With DFT (r2SCAN), we obtain for Sr5Pt3 (No. 130) a volume of 30 Å³/atom. Calculations on BaPd5 (No. 191) with PET-OMAD-S (machine-learned potential) yield an elastic constant C44 of 59.62 GPa, a Poisson's ratio (Hill average) of 0.322, a longitudinal speed of sound in a polycrystal of 4.234 km/s, a transverse speed of sound in a polycrystal of 2.172 km/s and an elastic Debye temperature of 272.5 K. With r²SCAN + SOC, we obtain for Pb2O3 (Cmcm) (remark: The undoped crystal's own electrons and holes change the coefficient by 10 μV/K or more up to 10¹⁸ per cm³ at 900 K, and the second set's often at heavier doping and lower temperature too. Those values hang on the gap, and on giving electrons and holes the same relaxation time. r2SCAN usually makes a gap too narrow. HSE06 gives these bands a gap of 1.86 eV) a undoped conductivity over relaxation time (900 K) of 0.0043 ×10¹⁸ per Ω m s. Calculations on MnPd5Au6 (No. 65) with DFT (r2SCAN) yield a calculated band gap of 0.0 eV. Calculations on YMgPt4 (No. 216) with DFT (r2SCAN) yield a states at Fermi level with spin-orbit coupling of 0.46 per eV per atom and a cohesive energy with spin-orbit coupling of 5.35 eV/atom. Calculations on Ba4OCl6 (No. 186) with r²SCAN+rVV10 yield a formation energy of -3.1 eV/atom. With PBEsol+DMFT, we obtain for neutral H in an interstitial position (H_{i}) in KMnSbCl6 (No. 149) (27-atom simulation cell) a largest lasting moment of a d shell in the paramagnet of 4.865 μB and a largest instantaneous moment of a d shell of 4.878 μB. With DFT (r2SCAN), we obtain for Sc8Hf6N9 (No. 160) a density of 8.09 g/cm³, an energy above competing phases of 42 meV/atom, a cohesive energy of 6.61 eV/atom and a states at Fermi level of 0.30 per eV per atom.